First-principles data

MACE-MPA-0 (machine-learned potential) gives CsHgN3O6 (R3) a volume of 17.2 Å³ per atom.

r²SCAN+U gives Ac2FeInO6 (C2/m) a volume of 13.7 Å³ per atom.